Simulation summary

Cr5Al2C3 (space group R-3m, no. 166); BEEF-vdW; density of states within about 0.2 eV of the Fermi energy: 0.908 states/eV per atom; spin polarization around the Fermi energy: 27.52 %; largest on-site spin moment: 1.051 μB
CuSn2 (space group R-3m, no. 166), lattice fixed to that of AuSn2; r2SCAN+rVV10; density of states within about 0.2 eV of the Fermi energy: 0.451 states/eV per atom; polarization-averaged intraband plasma energy: 8.238 eV; intraband plasma energy for polarisation parallel to the basal plane: 8.884 eV; unscreened plasma frequency along c: 6.763 eV; ρ0λ averaged over transport directions: 9.113 10⁻¹⁶ Ω m²; in-plane ρ0 × λ (⊥ c): 7.918 10⁻¹⁶ Ω m²
hexagonal close-packed ruthenium; WC; density of states within about 0.2 eV of the Fermi energy: 0.765 states/eV per atom; Fermi velocity averaged over the Fermi surface: 6.999 10⁵ m/s
tantalum (Ta) (space group Im-3m, no. 229), +2.25% [110]/[001] shear strain; HSE12s; density of states within about 0.2 eV of the Fermi energy: 1.115 states/eV per atom; Fermi velocity averaged over the Fermi surface: 6.771 10⁵ m/s
BAl4PSb4 (space group R3m, no. 160); LDA; density of states within about 0.2 eV of the Fermi energy: 0.029 states/eV per atom
NbZrTa2Ge2 (space group I4mm, no. 107); GGA-PBEsol; density of states within about 0.2 eV of the Fermi energy: 0.381 states/eV per atom; modulus of rigidity (Hill average): 68.58 GPa; VRH Young's modulus: 181.9 GPa; second-order elastic constant C11: 223.5 GPa; second-order elastic constant C12: 182.3 GPa; second-order elastic constant C13: 104.4 GPa
ZrCu6Al (space group P4/mmm, no. 123), lattice fixed to that of ZrPt6Al; LDA; density of states within about 0.2 eV of the Fermi energy: 0.619 states/eV per atom
TiVCSi (space group P-3m1, no. 164); r²SCAN; density of states within about 0.2 eV of the Fermi energy: 0.423 states/eV per atom
ZrVSb (space group I4/mmm); LDA; density of states within about 0.2 eV of the Fermi energy: 0.625 states/eV per atom
PbHg4S3Se2 (space group I4mm); WC; density of states within about 0.2 eV of the Fermi energy: 0.300 states/eV per atom
BaPd5Ga2 (space group Immm, no. 71), (100) face, d_slab = 9.9 Å; SOGGA; density of states within about 0.2 eV of the Fermi energy: 0.325 states/eV per atom
anti-CdI2-type dititanium oxide; mBEEF; density of states within about 0.2 eV of the Fermi energy: 0.317 states/eV per atom; Fermi velocity averaged over the Fermi surface: 4.300 10⁵ m/s
ZrTaAl4 (space group F-43m); GGA-PBEsol; density of states within about 0.2 eV of the Fermi energy: 0.437 states/eV per atom; modulus of rigidity (Hill average): 94.50 GPa; VRH Young's modulus: 230.4 GPa; second-order elastic constant C11: 276.5 GPa; second-order elastic constant C12: 66.90 GPa; second-order elastic constant C44: 88.21 GPa
Au4SnIn (space group Cmmm, no. 65); SOGGA; density of states within about 0.2 eV of the Fermi energy: 0.327 states/eV per atom
Hf2TaNi (space group P4/mmm), (110) surface, 6.6 Å film; HSE; density of states within about 0.2 eV of the Fermi energy: 0.647 states/eV per atom
Pd4Mn5 (space group Immm, no. 71); GGA-PBEsol (remark: not the ground state); density of states within about 0.2 eV of the Fermi energy: 0.841 states/eV per atom; spin polarization around the Fermi energy: -3.35 %; modulus of rigidity (Hill average): 53.96 GPa; VRH Young's modulus: 141.3 GPa; largest on-site spin moment: 3.808 μB; VRH Poisson's ratio: 0.309
Co6SiSb (space group P4/mmm, no. 123), -2.25% uniaxial strain parallel to [001]; r²SCAN; density of states within about 0.2 eV of the Fermi energy: 0.854 states/eV per atom; spin polarization around the Fermi energy: -66.15 %; largest on-site spin moment: 1.870 μB
BaIrAs2 (space group Cmcm, no. 63), (100) face, d_slab = 11.5 Å; r2SCAN+D3(BJ)-ATM+SOC; density of states within about 0.2 eV of the Fermi energy: 0.434 states/eV per atom
Sc3Rh2Pt (space group P4/mmm, no. 123), (110) face, d_slab = 9.1 Å; r²SCAN (remark: doubtful); density of states within about 0.2 eV of the Fermi energy: 0.509 states/eV per atom
NiRu2 (space group P-3m1, no. 164); GGA-PBEsol; density of states within about 0.2 eV of the Fermi energy: 1.391 states/eV per atom; Fermi velocity averaged over the Fermi surface: 3.652 10⁵ m/s; modulus of rigidity (Hill average): 145.7 GPa; VRH Young's modulus: 374.4 GPa; second-order elastic constant C11: 528.4 GPa; second-order elastic constant C12: 220.8 GPa
Hf4CrC2N3 (space group I4mm, no. 107); HSE (remark: not the ground state); density of states within about 0.2 eV of the Fermi energy: 0.171 states/eV per atom; spin polarization around the Fermi energy: 0.81 %; largest on-site spin moment: 2.535 μB
WMoSn (space group I4/mmm, no. 139), ε_biax = -1% in the (001) plane; optB88-vdW; density of states within about 0.2 eV of the Fermi energy: 0.334 states/eV per atom
Sr3ZnAl3Si2 (space group P-62m); HSE (remark: doubtful); density of states within about 0.2 eV of the Fermi energy: 0.349 states/eV per atom
Y2CoNi4Si3 (space group P-4m2, no. 115), +2% axial strain along [100] at fixed cross-section; SOGGA; density of states within about 0.2 eV of the Fermi energy: 0.817 states/eV per atom; spin polarization around the Fermi energy: -21.31 %; largest on-site spin moment: 1.560 μB; strain energy: 3.980 meV/atom; axial stress under uniaxial loading (tensile positive): 4.613 GPa
Sr3PtIn3Sn2 (space group P-62m, no. 189); GGA-PBEsol; density of states within about 0.2 eV of the Fermi energy: 0.381 states/eV per atom
TaRuCoAl (space group Pmmm, no. 47); r²SCAN; density of states within about 0.2 eV of the Fermi energy: 0.365 states/eV per atom; Fermi velocity averaged over the Fermi surface: 4.215 10⁵ m/s; spin polarization around the Fermi energy: 88.54 %; largest on-site spin moment: 1.239 μB
zinc telluride (ZnTe) (space group P6_3/mmc, no. 194), NiAs-type starting geometry; rMGGAC; density of states within about 0.2 eV of the Fermi energy: 0.209 states/eV per atom; Fermi velocity averaged over the Fermi surface: 4.900 10⁵ m/s
NbSeTe, two-dimensional crystal, 2L, parallel, top-layer Se over bottom-layer Nb; rev-vdW-DF2; density of states within about 0.2 eV of the Fermi energy: 1.038 states/eV per atom
Ti3Mo4 (space group I4/mmm, no. 139), ε_biax = +1.6% in the (001) plane; r2SCAN+SOC; density of states within about 0.2 eV of the Fermi energy: 1.036 states/eV per atom
Nb3Ta2Mo4 (space group P-3m1, no. 164); r2SCAN-L (remark: doubtful); density of states within about 0.2 eV of the Fermi energy: 0.721 states/eV per atom
CuAgIrBr6 (space group R3, no. 146), ε_biax = +2.4% in the (0001) plane; r2SCAN+D3(BJ); density of states within about 0.2 eV of the Fermi energy: 0.704 states/eV per atom; spin polarization around the Fermi energy: -73.87 %; largest on-site spin moment: 0.374 μB; strain energy: 7.078 meV/atom; average of the two in-plane principal stresses (tension taken as positive): 1.846 GPa
ScPtAgZn (space group F-43m, no. 216), (110) face, d_slab = 11.3 Å; GGA-PBEsol; density of states within about 0.2 eV of the Fermi energy: 0.468 states/eV per atom